First-principles data

intermetallic Y₂TiIr₃ (P6₃/mmc) / r2SCAN meta-GGA / product of resistivity and electron mean free path along the least favourable axis 42.1 ×10⁻¹⁶ Ω m²